First-principles data

| compound | space group | case | method | remark | result |
|---|---|---|---|---|---|
| SrZnSb2 | I4/mmm | - | GGA-PBEsol | - | shear modulus (Hill average) 24.08 GPa; Young's modulus (Hill average) 60.85 GPa; elastic constant C11 94.16 GPa; elastic constant C12 38.18 GPa; elastic constant C13 23.84 GPa; elastic constant C33 50.36 GPa |
| Hf3NbCu4 | P4/mmm | - | MACE-MPA-0 (machine-learned potential) | - | shear modulus (Hill average) 34.82 GPa; Young's modulus (Hill average) 95.67 GPa; elastic constant C11 143.5 GPa; elastic constant C12 127.8 GPa; elastic constant C13 114.0 GPa; elastic constant C33 142.0 GPa |
| ordered AgAl0.25Ga0.75Te2 | C2 | - | SevenNet-l3i5 (machine-learned potential) | - | shear modulus (Hill average) 13.03 GPa; Young's modulus (Hill average) 35.18 GPa; Poisson's ratio (Hill average) 0.350; longitudinal speed of sound in a polycrystal 3.198 km/s; transverse speed of sound in a polycrystal 1.535 km/s; elastic Debye temperature 162.4 K |
| Ag5Cu3 | I4mm | - | r²SCAN | doubtful | shear modulus (Hill average) 29.35 GPa; Young's modulus (Hill average) 81.30 GPa; Poisson's ratio (Hill average) 0.385; longitudinal speed of sound in a polycrystal 3.959 km/s; transverse speed of sound in a polycrystal 1.712 km/s; elastic Debye temperature 232.8 K |
| Zr8In | I4/mmm | - | PET-OMat-S (machine-learned potential) | - | shear modulus (Hill average) 29.41 GPa; Young's modulus (Hill average) 79.07 GPa; elastic constant C11 128.4 GPa; elastic constant C12 57.11 GPa; elastic constant C13 73.68 GPa; elastic constant C33 97.31 GPa |
| RbFeF6 | R-3 | on the lattice of KFeF6 | GGA-PBEsol | - | shear modulus (Hill average) 10.87 GPa; Young's modulus (Hill average) 28.52 GPa; elastic constant C11 43.79 GPa; elastic constant C12 15.92 GPa; elastic constant C13 11.07 GPa; elastic constant C33 66.22 GPa |
| ordered SnS0.2Se0.8 | I4/m | - | PET-OMat-S (machine-learned potential) | - | shear modulus (Hill average) 22.44 GPa; Young's modulus (Hill average) 58.37 GPa; elastic constant C11 104.9 GPa; elastic constant C12 28.34 GPa; elastic constant C13 13.32 GPa; elastic constant C33 118.9 GPa |
| Cu3SbTe4 | I-42m | - | MACE-MPA-0 (machine-learned potential) | - | shear modulus (Hill average) 12.31 GPa; Young's modulus (Hill average) 33.79 GPa; elastic constant C11 55.23 GPa; elastic constant C12 38.43 GPa; elastic constant C13 38.61 GPa; elastic constant C33 55.61 GPa |
| Y5Ta2O12 | C2/m | - | GGA-PBEsol | - | shear modulus (Hill average) 72.23 GPa; Young's modulus (Hill average) 188.9 GPa; highest zone-centre vibration of the computed cell 759.7 cm⁻¹; Poisson's ratio (Hill average) 0.308; longitudinal speed of sound in a polycrystal 6.270 km/s; transverse speed of sound in a polycrystal 3.304 km/s |
| In3P2As | P-4m2 | P-4m2 order with 44% unlike pairs | GFN1-xTB (tight binding) | - | shear modulus (Hill average) 19.48 GPa; Young's modulus (Hill average) 52.93 GPa; elastic constant C11 93.14 GPa; elastic constant C12 41.08 GPa; elastic constant C13 53.14 GPa; elastic constant C33 81.61 GPa |
| BaAu2Al3 | C2/m | - | PET-OMat-S (machine-learned potential) | - | shear modulus (Hill average) 20.65 GPa; Young's modulus (Hill average) 55.21 GPa; Poisson's ratio (Hill average) 0.337; longitudinal speed of sound in a polycrystal 3.355 km/s; transverse speed of sound in a polycrystal 1.665 km/s; elastic Debye temperature 196.3 K |